Compound & Symmetry & Functional & Volume of the conventional unit cell (4 atoms) [Å³] \\
\hline
HgSnSe2 & P4/mmm & SCAN & 100.3 \\